formula  space group  method  remark  result
Li3TlIn2O6  C2/m  DFT-r2SCAN  -  energy above hull 31 meV/atom; cohesive energy 4.08 eV/atom; density 6.78 g/cm³; formation energy with spin-orbit coupling -1.687 eV/atom
C4H5LiO6  P21  r2SCAN+rVV10  -  energy above hull 132 meV/atom; cohesive energy 4.85 eV/atom; density 1.78 g/cm³
AgCuSbO4  Imma  DFT-r2SCAN  -  energy above hull 59 meV/atom; cohesive energy 3.94 eV/atom; density 6.61 g/cm³; formation energy with spin-orbit coupling -0.976 eV/atom
S2O6I2F2  P212121  r2SCAN+rVV10  -  energy above hull 0.0 meV/atom; cohesive energy 3.50 eV/atom; density 3.56 g/cm³; formation energy with spin-orbit coupling -1.171 eV/atom
NdTbCl3  C2/m  r2SCAN+rVV10  4f levels left out  energy above hull 2 meV/atom; density 5.04 g/cm³
LiAgSe  Fddd  DFT-r2SCAN  -  energy above hull 25 meV/atom; cohesive energy 3.08 eV/atom; density 5.00 g/cm³
Ag2BiO3  Pnn2  DFT-r2SCAN  -  energy above hull 0.0 meV/atom; cohesive energy 3.40 eV/atom; density 8.60 g/cm³; formation energy with spin-orbit coupling -0.559 eV/atom
SrLa2Se4  Cmcm  r2SCAN+rVV10  -  energy above hull 82 meV/atom; cohesive energy 5.33 eV/atom; density 5.18 g/cm³
K2PbCdCl6  P4mm  r2SCAN+rVV10  -  energy above hull 103 meV/atom; cohesive energy 3.13 eV/atom; density 3.19 g/cm³; formation energy with spin-orbit coupling -1.680 eV/atom
Sm2MnTiO6  P21/c  r2SCAN+U  4f levels left out  energy above hull 0.0 meV/atom; density 6.82 g/cm³; net moment without 4f moments 0.00 μB per formula unit
C11H18N6  P-1  r2SCAN+rVV10  -  energy above hull 191 meV/atom; cohesive energy 4.50 eV/atom; density 1.42 g/cm³
TlZnRuCl6  P312  r2SCAN+rVV10  -  energy above hull 52 meV/atom; cohesive energy 3.15 eV/atom; density 4.11 g/cm³; formation energy with spin-orbit coupling -1.067 eV/atom